Computed values

r2SCAN+rVV10 predicts that the (112) surface of tetragonal Rb2TeI6 (P4/mnc) (ending in half a plane of I over half a plane of I and I) has a direction-averaged surface stress (tensile positive) of 0.0 N/m. r2SCAN predicts that the (100) surface of Heusler Co2ZrSn (Fm-3m) (ending in half a plane of Co over ZrSn) has a displacement of surface cobalt atoms away from the middle of the slab of -0.28 angstrom. TASK gives Li2GaO2F (P-3m1) (remark: doubtful) a hole eff. mass (directional harmonic avg.) of 1.419 m0. r2SCAN predicts that TaPO (P21/c) has a cell volume per atom of 14 Å3/atom.